With r²SCAN, we obtain for InLa<sub>3</sub>Mg<sub>2</sub>Pd<sub>3</sub> (Amm2) an absolute value of eQV_zz/h at the indium nucleus of 44.7 MHz and a highest In NQR frequency of 7.45 MHz. With r²SCAN+U, we obtain for NiO<sub>6</sub>RhSr<sub>2</sub> (P2<sub>1</sub>/c) an absolute value of eQV_zz/h at the nickel nucleus of 0.886 MHz, a highest Ni NQR frequency of 0.476 MHz, an EFG tensor eigenvalue V<sub>zz</sub> for Rh of -0.68 ×10²¹ V/m² and an electric field gradient asymmetry η at the rhodium nucleus of 0.74.